Calculated properties

r2SCAN meta-GGA run on wurtzite-stannite Cu₂ZnGeS₄ finished: cell volume V = 296.5 Å³, number of formula units Z = 2, volume per atom = 18.53 Å³
r2SCAN meta-GGA run on Mg₂Ir₃Sn (R-3m, rhombohedral) finished: unit cell volume (hexagonal axes) = 315.9 Å³, number of formula units Z = 3
HSE06+D3(BJ) run on C10H8Br2Cl2P2Pt (P-1) finished: cell volume V = 341.9 Å³, number of formula units Z = 1
r2SCAN meta-GGA run on AgTa2Te4 (C2/m) finished: volume of the conventional unit cell = 359.5 Å³, number of formula units Z = 2
r²SCAN+U run on CeCoO₄ (I4₁/a, tetragonal) finished: unit cell volume = 293.5 Å³, number of formula units Z = 4
r²SCAN+rVV10 run on MgGaP (P4/nmm, tetragonal) finished: volume of the conventional unit cell (Z = 2) = 114.9 Å³, volume per atom = 19.14 Å³
r2SCAN meta-GGA run on Ru₄Pd₅ (I4/mmm, tetragonal) finished: volume of the unit cell = 257.6 Å³, number of atoms in the cell = 18
DFT (PBE) run on ε-Cu₃Sb (Pmmn, orthorhombic) finished: volume of the unit cell (Z = 2) = 124.8 Å³